Formula; Space group; Case; Functional; Result
orthorhombic ordered BeTe0.75Se0.25; Amm2, no. 38; +3% biaxial strain in the (010) plane, other dimensions held; HSE06; "theoretical lowest direct band-gap energy E_dir 2.559 eV; E_strained − E_unstrained 16.59 meV atom⁻¹; mean biaxial stress (tension positive) 3.792 GPa"
rhombohedral Bi3Se4(0001)/bcc Ta(100) interface, fit 4; -; -; r2SCAN+rVV10; "work of separation 3.33 J/m2; smallest cross-interface atomic separation 2.53 Å; contact potential difference Φ(film) − Φ(substrate) 0.860 eV"